cesium perbromate in I4_1/amd, no. 141; r2SCAN; electrons per atom (filled shells, Cs 5p) 6.0; band centre from the valence band top (filled shells, Cs 5p) -4.97 eV; electrons per atom (filled shells, Br 4p) 1.7; band centre from the valence band top (filled shells, Br 4p) -5.96 eV; electrons per atom (filled shells, O 2p) 4.8; band centre from the valence band top (filled shells, O 2p) -1.81 eV